First-principles data

- C1 Hf1 Ti2 (Cmmm, #65): PET-OMat temperature derivative of pressure at constant volume and 300 K from a machine-learned interatomic potential -0.65 MPa/K
- IrBi2 (P21/c): PET-OMAD temperature derivative of pressure at constant volume and 300 K from a machine-learned interatomic potential 2.89 MPa/K
- N2 Zn1 Zr1 (P63/mmc, #194): PET-OMAD temperature derivative of pressure at constant volume and 300 K from a machine-learned interatomic potential 1.62 MPa/K
- Cd4 Hf1 O8 Pb1 (P2/m, #10): PET-OMAD temperature derivative of pressure at constant volume and 300 K from a machine-learned interatomic potential 4.91 MPa/K
- calcite-type AlBO3 (R-3c, #167): PET-OMAD temperature derivative of pressure at constant volume and 300 K from a machine-learned interatomic potential 3.69 MPa/K
- N1 P1 Ru1 Th1 (P4/nmm, #129): PET-MAD temperature derivative of pressure at constant volume and 300 K from a machine-learned interatomic potential 2.42 MPa/K
- Ca1 Li1 Pt1 (P-62m, #189): PET-OMAD temperature derivative of pressure at constant volume and 300 K from a machine-learned interatomic potential 2.44 MPa/K
- Ge2 Ir1 Th2 (C2/m, #12): PET-MAD temperature derivative of pressure at constant volume and 300 K from a machine-learned interatomic potential 2.81 MPa/K
- K2LiVF6 (Fm-3m): PET-OMat temperature derivative of pressure at constant volume and 300 K from a machine-learned interatomic potential 5.22 MPa/K
- Er2Si2O7 (C2/m): PET-OMat temperature derivative of pressure at constant volume and 300 K from a machine-learned interatomic potential 0.91 MPa/K
- 2H-CuInO2 (P63/mmc): PET-MAD temperature derivative of pressure at constant volume and 300 K from a machine-learned interatomic potential 1.47 MPa/K
- Hg1 K2 Sn1 Te4 (I-42m, #121): PET-OMAD temperature derivative of pressure at constant volume and 300 K from a machine-learned interatomic potential 1.84 MPa/K
- Ge1 La1 Ru1 Si1 (Cmcm, #63): PET-OMat temperature derivative of pressure at constant volume and 300 K from a machine-learned interatomic potential 2.97 MPa/K
- Nb1 Zr1 (P4/nmm, #129): PET-OMAD temperature derivative of pressure at constant volume and 300 K from a machine-learned interatomic potential 2.80 MPa/K
- Al1 Os1 Sc2 (Fm-3m, #225): PET-OMAD temperature derivative of pressure at constant volume and 300 K from a machine-learned interatomic potential 3.43 MPa/K
- half-Heusler TaRuSb: PET-OMAD temperature derivative of pressure at constant volume and 300 K from a machine-learned interatomic potential 3.96 MPa/K
- F7 La1 Pb1 Sr1 (Cm, #8): PET-MAD temperature derivative of pressure at constant volume and 300 K from a machine-learned interatomic potential 1.38 MPa/K
- MoAlSi (P3212): PET-OMAD temperature derivative of pressure at constant volume and 300 K from a machine-learned interatomic potential 4.16 MPa/K